Computed values

[r2SCAN] LaNb2Al4 (I4/mmm): cell volume per atom = 19.4 Å³/atom
[r2SCAN] Th2N2Po (I4/mmm): valence-band separation E_v1 − E_v2 = 0.00 eV
[r2SCAN] NaLiB2N2H10 (P-1): slope of E_g versus pressure = 36.4 meV/GPa, calculated band gap volume deformation potential = -0.53 eV, calculated V(∂E_g^dir/∂V) = -0.87 eV, bulk modulus = 14.6 GPa
[PBEsol] Fe7Co (P4/mmm): electron-phonon resistivity at 300 K = 9.3 μΩ·cm